DFT results

Compound & Symmetry & Theory & Largest magnitude of the magnetisation integrated over one Ni-centred atomic sphere [μ_B] & Largest magnitude of the magnetisation integrated over one O-centred atomic sphere [μ_B] & Largest magnitude of the magnetisation integrated over one Bi-centred atomic sphere [μ_B] \\
\hline
bismuth nickel scandium oxide (BiNiSc$_{2}$O$_{6}$) & R3 & HSE06 & 1.71 & 0.14 & 0.11 \\